{"formula": "tetragonal Nb3 Te2", "sg": "I4/mmm, No. 139", "case": "(001)-plane biaxial strain: +2%", "xc": "HSE06+D3(BJ)", "theoretical E_gap [eV]": 0.00}
{"formula": "tetragonal Eu1 F2 I2 Sr1", "sg": "P4mm, No. 99", "xc": "HSE", "theoretical E_gap [eV]": 3.59}
{"formula": "alpha-TeO2", "case": "+3% (001) biaxial strain, out-of-plane dimension fixed", "xc": "DD-RSH-CAM", "theoretical E_gap [eV]": 4.50, "lab value": "unstrained TeO2 (α, P41212): optical gap 3.75 eV"}
{"formula": "tetragonal Cl2 Cs2 I2 Pu1", "sg": "I4/mmm, No. 139", "xc": "HSE", "theoretical E_gap [eV]": 1.18}
{"formula": "CsLiRuCl6", "sg": "P312", "xc": "HSE", "theoretical E_gap [eV]": 1.76}
{"formula": "rhombohedral Pb5 S1 Se2 Te2", "sg": "R3m, No. 160", "xc": "MGGAC", "theoretical E_gap [eV]": 0.93}
{"formula": "monoclinic Cu2 Se1 Te2", "sg": "C2/m, No. 12", "case": "cell parameters taken from Ag2Te2Se", "xc": "WC", "theoretical E_gap [eV]": 0.00}
{"formula": "orthorhombic Eu2 O7 Sb1 Ti1", "sg": "Ima2, No. 46", "xc": "HSE", "theoretical E_gap [eV]": 0.00}